First-principles data

| formula | space group | functional | volume of the unit cell (8 atoms) [Å³] |
|---|---|---|---|
| MAX-phase Hf$_{2}$SnN | - | MACE-MPA-0 (machine-learned potential) | 134.2 |
| zincblende ZnS | F-43m | PBE+D3(BJ) | 158.6 |